Computed values

## β-BaV2(P2O7)2
r²SCAN+U results
average vanadium spin moment with its induced spin polarisation included: 2 μB

## Ba3As2P in #189
PBEsol results
remark: without LO-TO splitting
ω_max(Γ): 416 cm^-1

## Na6AlB26N26H6(BH4)3 in P3
r²SCAN+rVV10 results
interlayer slip barrier per unit area: 0.18 meV/Å^2
sliding energy barrier (higher value if there are two interlayer gaps): 0.18 meV/Å^2

## KC6O3NH2Cl2 in #2, (010) facet, outermost layer O, subsurface H
r²SCAN+rVV10 results
γ_surf: 0.14 J m⁻²

## Te-Sb glass (28 at.% Sb, balance Te)
r²SCAN with HSE06's shift results
remark: a learned potential made the glass
RI at 1550 nm: 5.007

## Cu2SO3 in #14, -0.8% biaxial strain in the (010) plane
r2SCAN results
atomic volume: 11.3 Å3/atom

## Li9Ca2AlNF13 in #107
r2SCAN results
bulk modulus: 88 GPa

## NaBeAs in #194, (10-10) facet, outermost layer Be (out of BeAs), subsurface As (out of BeAs) and 2 Na
r2SCAN results
γ_surf: 0.92 J m⁻²

## NaLu(SO4)2 in #11
r2SCAN results
atomic volume: 12.4 Å3/atom

## MgRh2PtB in #123, neutral Rh antisite on the Mg site, 30-atom cell
SOGGA11 results
D(E) averaged from about 0.4 eV below to about 0.4 eV above E_F: 0.748 states/eV per atom

## LaNiZn in #62
r2SCAN results
bulk resistivity times mean free path along the axis where the product is largest: 25.6 ×10⁻¹⁶ Ω m²

## RuNiCo4 in #12
HSE06 results
net magnetization: 1.76 Bohr magnetons per atom